[a calculation of effective masses (r2SCAN on HSE06+D3's structure, without spin-orbit coupling)] GaAuS₃ (Pmma): distance from the holes' edge to the other spin's = 0.00 eV
[a calculation of effective masses (r2SCAN on HSE06's structure, without spin-orbit coupling)] Cu₂SiS₃ (Imm2): distance from the holes' edge to the other spin's = 0.00 eV, mean mass of the heavier carrier in r2SCAN = 1.09 mₑ